Calculated properties

Crystal; Symmetry; Method; Magnetic moment per formula unit [μB]
UFeBa₂O₆; Fm3̄m; r2SCAN+U; 6.0